[PET-OMat-S (machine-learned potential)] Fe₃Co₅ (Pmmm): cell volume (Z = 1) = 90.75 Å³
[PBE+D3(BJ)] Li3GaAlInO6 (Cm): unit-cell volume (Z = 2) = 225.7 Å³
[GGA-PBEsol] ScIn₄SbAs₅N (P3m1): unit cell volume = 322.1 Å³, number of atoms in the cell = 12
[r2SCAN+rVV10] AgLi₂Na₂Cl₅ (Immm): unit cell volume = 388.2 Å³, number of atoms in the cell = 20